Computed values

Crystal & Symmetry & Method & Remark & Result \\
\hline
vacancy-ordered double perovskite Cs$_{2}$TeCl$_{6}$ & - & GGA-PBEsol & - & unit cell volume (Z = 4) 1133 Å³ \\
Tc$_{2}$NiMgO$_{6}$ & R3, rhombohedral & r2SCAN+U & - & unit cell volume (hexagonal axes) 316.5 Å³; number of formula units Z 3 \\
TaTi$_{2}$C$_{3}$ & P-3m1, trigonal & GGA-PBEsol & - & unit cell volume (Z = 1) 61.63 Å³ \\
InGaPBi & Pmm2 & GGA-PBE & - & unit cell volume 118.7 Å³; number of atoms in the cell 4; volume per atom 29.67 Å³ \\
NbTaSe$_{5}$ & P2/m, monoclinic & MACE-MPA-0 (machine-learned potential) & - & unit cell volume 413.1 Å³; number of atoms in the cell 14 \\
Al$_{4}$PdLa & Pmma, orthorhombic & r²SCAN & - & unit cell volume 233.2 Å³; number of formula units Z 2 \\
CaTi2SnO6 & Pmc21 & r²SCAN & - & unit cell volume (20 atoms) 238.8 Å³ \\
Co$_{3}$MoSc$_{2}$Sb$_{3}$ & P3m1, trigonal & GGA-PBE & - & unit cell volume (9 atoms) 163.2 Å³; volume per atom 18.13 Å³ \\
GeSi$_{5}$ & C2/m, monoclinic & PET-OMat-S (machine-learned potential) & - & unit cell volume (Z = 4) 501.4 Å³ \\
LaScSe3 & Pnma & r2SCANh & - & unit cell volume (20 atoms) 491.0 Å³; volume per atom 24.55 Å³ \\
RuCu$_{2}$Ni & P4/mmm, tetragonal & GGA-PBE & - & unit cell volume 49.50 Å³; number of atoms in the cell 4; volume per atom 12.38 Å³ \\
Ga$_{2}$CuLiSe$_{3}$S & P1, triclinic & r²SCAN & - & unit cell volume (Z = 1) 172.5 Å³ \\
Ta3Nb3Sn2 & R32 & GGA-PBEsol & - & unit cell volume (hexagonal axes, 24 atoms) 436.6 Å³; volume per atom 18.19 Å³ \\
Cs2Rb3LiF6 & C2, #5 & PET-MAD-S 1.6 (machine-learned potential) & - & unit cell volume 542.5 Å³; number of formula units Z 2 \\
AlGa$_{3}$P$_{4}$ & Amm2, orthorhombic & GGA-PBEsol & - & unit cell volume 322.9 Å³; number of formula units Z 2; volume per atom 20.18 Å³ \\
orthorhombic GeS & Pnma & r2SCAN+rVV10 & - & unit cell volume (Z = 4) 168.6 Å³ \\
Au$_{2}$V$_{3}$Zr$_{3}$ & R32, rhombohedral & HSE06 & - & unit cell volume (hexagonal axes) 421.7 Å³; number of formula units Z 3 \\
ordered Hf$_{0.5}$Zr$_{0.5}$N & P4/mmm, tetragonal & r²SCAN & - & unit cell volume (4 atoms) 47.09 Å³ \\
wurtzite-stannite Cu2HgGeS4 & Pmn21 & LDA & - & unit cell volume (16 atoms) 303.4 Å³; volume per atom 18.96 Å³ \\
Co$_{4}$NiV$_{3}$Si$_{4}$ & Pm, monoclinic & r²SCAN & doubtful & unit cell volume 141.5 Å³; number of formula units Z 1; volume per atom 11.79 Å³ \\
ScNaTe$_{2}$ & P-3m1, trigonal & GGA-PBEsol & - & unit cell volume (4 atoms) 112.6 Å³ \\
Hg$_{5}$SSe$_{3}$Te & Imm2, orthorhombic & PET-OMat-S (machine-learned potential) & - & unit cell volume 624.0 Å³; number of atoms in the cell 20 \\
Zr$_{4}$HfC$_{4}$N & I4/mmm, tetragonal & r²SCAN & - & unit cell volume (20 atoms) 255.4 Å³ \\
Ru$_{3}$TiTl$_{4}$O$_{14}$ & R-3m, rhombohedral & r²SCAN & - & unit cell volume (hexagonal axes, Z = 3) 803.9 Å³ \\